Sr2YPt4Zn3 (P-4m2) by r2SCAN -> volume of the unit cell (10 atoms) 210.1 Å³
LaVNbO6 (C2) by PBE+U -> volume of the unit cell (Z = 4) 483.8 Å³